r2SCAN+U shifted to the HSE06 gap predicts that CuFeF6 (R-3) has a real part of the refractive index at 589 nm with the electric field perpendicular to c of 2.00 and a c-axis refractive index at 589 nm of 2.04. MACE-MPA-0 (machine-learned potential) gives orthorhombic InGa6P7 (Imm2, orthorhombic) (remark: without LO-TO splitting) an ω_max(Γ) of 359 cm^-1. r²SCAN predicts that orthorhombic In2ZrF11 (Ibam, orthorhombic) has a magnetic moment of 0.1 μ_B/atom. r2SCAN+rVV10 gives tetragonal Cs2TlIBr2 (I4/mmm, tetragonal) a convex hull distance ΔE_hull of 51 meV/atom, a cohesive energy of 2.95 eV/atom, a D_calc of 4.63 g/cc and an energy of formation including the spin-orbit interaction of -1.532 eV/atom. r2SCAN+rVV10 gives SrInAs (Pnma) a Sr RMS displacement per axis at 298 K of 0.111 Å, an In RMS displacement per axis at 298 K of 0.111 Å and an As RMS displacement per axis at 298 K of 0.110 Å. r2SCAN with HSE06 band edges predicts that a Mo-on-In antisite defect in rhombohedral In6MoO12 (R-3, rhombohedral) (in the growth that favours it most) (remark: further charges may be stable) has a formation energy at the VBM for charge state +3 of -8.48 eV, a formation energy at the VBM for charge state +2 of -5.67 eV, a formation energy at the VBM for charge state +1 of -2.47 eV, a formation energy at the VBM for charge state 0 of 0.75 eV and a formation energy at the VBM for charge state -1 of 5.17 eV. r2SCAN, against HSE06's band edges predicts that an interstitial H atom in chalcopyrite magnesium silicon arsenide has a donor depth below Ec of 0.74 eV, an energy separation between the deepest defect level and the nearest band edge of 0.74 eV, a defect acceptor level above the valence band edge of 1.08 eV and a H⁺ interstitial formation energy at the valence band edge of 0.79 eV. r²SCAN predicts that Y2IrPd3 (R-3m) (at 4 GPa) has a lattice parameter along the a axis of 5.288 Å, a unit cell dimension c of 13.31 Å, a D_calc of 10.65 g/cc, a mean distance to the closest neighbouring atom of 2.805 Å, a shortest Ir–X distance (X in the first shell) of 2.693 Å and a d_max from Ir to its first coordination shell of 2.693 Å. r²SCAN predicts that rhombohedral ZnPdF6 (R-3, rhombohedral) has a Zn RMS displacement per axis at 0 K of 0.043 Å, a Pd RMS displacement per axis at 0 K of 0.033 Å and a F RMS displacement per axis at 0 K of 0.062 Å. r²SCAN predicts that Ag3SiI2F6 (C2/m) has a nearest-neighbour Si–F distance of 1.70 Å, a nearest-neighbour Ag–F distance of 2.58 Å and a nearest-neighbour Ag–I distance of 2.68 Å. r²SCAN gives rhombohedral Sr7Hf(BO3)6 (R-3, rhombohedral) (no spin) an average volume per atom of 13 Å^3/atom. r²SCAN gives orthorhombic SrLa2Ga4 (Immm, orthorhombic) an average interband contribution to Im(ε) in the 800–2500 nm range of 29. r²SCAN predicts that cubic Ca6Bi2ON (Fm-3m, cubic) has an interband contribution to ε2 at 0.5 eV of 22, an interband contribution to ε2 at 0.75 eV of 7.3, an interband contribution to ε2 at 1 eV of 2.7, an interband contribution to ε2 at 1.25 eV of 3.5, an interband contribution to ε2 at 1.5 eV of 3.2 and an interband contribution to ε2 at 2 eV of 0.52. r²SCAN predicts that rhombohedral RaTcF6 (R-3m, rhombohedral) has a magnetic moment of 0.0 μ_B/atom. r2SCAN+rVV10 gives a LaAsTe(001)/NaCl(110) junction a work of separation of 0.423 J m-2, a minimum interfacial distance of 2.94 Å and an interfacial dipole shift of 0.633 eV. HSE06 predicts that tetragonal CrTiTaO6 (P42nm, tetragonal) has a largest magnitude of the magnetisation integrated over one Cr-centred atomic sphere of 2.46 Bohr magnetons. AM05 gives hexagonal BaIrGa2 (P63/mmc, hexagonal) a N(E) within ~0.4 eV of EF of 0.698 states/eV per atom. r²SCAN gives tetragonal Co2Zn (I4/mmm, tetragonal) a real part of the dielectric function at 633 nm of -4.7 and an imaginary part of the dielectric constant at a wavelength of 633 nm of 16. r²SCAN predicts that LaBN2 (R-3c) has a G of 55.3 GPa, a tensile modulus of 147 GPa, a Poisson coefficient of 0.33, a D_calc of 5.66 g/cc, a bulk modulus of elasticity of 131 GPa and a universal anisotropic index of 0.78. HSE06 predicts that tetragonal Mg3Cu2In (P4/mmm, tetragonal) has a N(E) within ~0.2 eV of EF of 0.273 states/eV per atom. SCAN0 gives MoPO5 (C2/c) a highest spin moment of any atom of 0.893 Bohr magnetons. r²SCAN gives SiP (P-3m1) an E_form of -0.2 eV/atom. Experimentally, SiP (Cmc21) has a formation enthalpy of -15 kcal/mol. r²SCAN gives orthorhombic ZnGeO2 (P212121, orthorhombic) an E_form of -1.5 eV/atom. r²SCAN predicts that orthorhombic AgGe2SiP4 (Fmm2, orthorhombic) has a Vzz(Ag) of 3.92 ×10²¹ V/m², a quadrupole asymmetry parameter for silver of 0.67, a Vzz(Ge) of -1.40 ×10²¹ V/m², a quadrupole asymmetry parameter for germanium of 0.96, a Ge NQCC (absolute value) of 6.62 MHz and a max. NQR freq. (Ge) of 1.02 MHz.